Computed values

| crystal | symmetry | functional | remark | max/min LTC anisotropy at 300 K (DFT-HSE06 + BTE) | smallest principal value of the HSE06 BTE lattice thermal conductivity tensor at 300 K [W m⁻¹ K⁻¹] | κ<sub>l</sub>,avg (HSE06, T = 300 K) [W m⁻¹ K⁻¹] |
|---|---|---|---|---|---|---|
| CaTiVP<sub>3</sub>O<sub>12</sub> | R3c | Boltzmann equation in the hybrid HSE06 | without scattering by spins | 1.07 | 2.56 | 2.64 |